First-principles data

Rb5H4Cl (space group Immm) / r2SCAN meta-GGA / length of lattice vector a: 4.331 Å / b lattice parameter: 6.264 Å / c lattice constant: 21.77 Å / density ρ: 2.625 g/cm³ / mean nearest-neighbor separation: 3.015 Å
Al₃BN₄ (space group Cm, no. 8) / HSE06 hybrid DFT / theoretical band gap: 5.3 eV
gallium phosphide GaP (space group P4₂/mnm, no. 136), temperature: 300, bands: hse06, carriers: holes, doping: 19 / AMSET (r²SCAN's bands fitted to HSE06's, with spin-orbit coupling) / μh (AMSET, 300 K): 162 cm2/V·s / hole mobility μh at room temperature along the second-highest-mobility axis (AMSET): 193 cm2/V·s / polar optical phonon (POP) fraction of intrinsic hole scattering at room temperature: 74 % / Fröhlich scattering rate for holes in the pristine material at room temperature: 12.3 per ps / AMSET carrier mobility at a p-type doping level of 10¹⁹ cm⁻³ and T = 300 K: 72 cm2/V·s / hole conductivity σp from AMSET (10¹⁹ holes/cm³, 300 K): 115 S/cm; vs experiment: GaP (phase not stated): hole mobility 150 cm²/(V s) (298 K, intrinsic, nominal value)
ordered In₀.₅Al₀.₅S₀.₂₅Te₀.₇₅ (space group P3m1, no. 156), -1% (0001) biaxial strain / HSE06+D3 / electron effective mass m*: 0.23 m₀
yttrium copper nickel germanide YCuNiGe₂ (space group I4̄m2, no. 119) / HSE03 / density of states within about 0.2 eV of the Fermi energy: 0.303 states/eV per atom
Ca7Sn16NbO32 (space group Cm) / HSE06 hybrid DFT / theoretical band gap: 1.2 eV
IrPdZnIn intermetallic (space group Pmmm, no. 47) / r2SCAN meta-GGA / Ir 5d PDOS at EF (states/eV/Ir atom): 0.48 / Pd 4d PDOS at EF (states/eV/Pd atom): 0.083 / Zn 3d PDOS at EF (states/eV/Zn atom): 0.010 / In 5s PDOS at EF (states/eV/In atom): 0.045 / In 5p PDOS at EF (states/eV/In atom): 0.20
Heusler Co₂VSi / r2SCAN meta-GGA / volume: 11 Å^3/atom
scandium vanadium oxide Sc₇V₉O₂₄ (space group P1, no. 1) / r²SCAN+U (remark: the magnetic order is undecided) / net spin moment: 0.5 Bohr magnetons per atom
zincblende MgS, geometry optimized with r2SCAN / an optimally tuned hybrid / theoretical band gap: 5.7 eV
ScMgCuAg intermetallic (space group F4̄3m, no. 216) / r2SCAN meta-GGA / volume: 18 Å^3/atom
Sc6P3Se2S (space group C2/m) / r2SCAN meta-GGA / interband ε2 at 3 eV: 8.0 / interband ε2 at 5 eV: 9.0
potassium sodium antimonide KNa₂Sb (space group Fm3̄m, no. 225) / r2SCAN meta-GGA / E_f: -0.6 eV per atom
mullite-type Bi₂Al₄O₉(010) deposited on tetragonal BiOF(001) / r²SCAN+rVV10 / work per unit area to separate the interface into two free surfaces: 0.21 J/m^2 / shortest interfacial contact distance: 2.64 Å / interfacial dipole: 0.00 eV
Ge₃Te₂Se (space group Pmmn, no. 59) / r²SCAN + SOC (remark: The undoped crystal's own electrons and holes change the coefficient by 10 μV/K or more up to 10¹⁹ per cm³ at 600 K and up to 10²⁰ at 900 K, and the second set's often at heavier doping and lower temperature too. Those values hang on the gap, and on giving electrons and holes the same relaxation time. r2SCAN usually makes a gap too narrow. HSE06 gives these bands a gap of 0.44 eV) / 300 K intrinsic carrier concentration: 8.9e+16 per cm³ / 600 K intrinsic carrier concentration: 3.5e+18 per cm³ / 900 K intrinsic carrier concentration: 1.9e+19 per cm³
sodium uranium plutonium selenide Na₂UPuSe₄ (space group P2/m, no. 10) / r²SCAN+rVV10 / convex hull distance ΔE_hull: 0.0 meV per atom / cohesive energy: 4.51 eV per atom / density ρ: 6.63 g/cm³ / energy of formation including the spin-orbit interaction: -1.642 eV per atom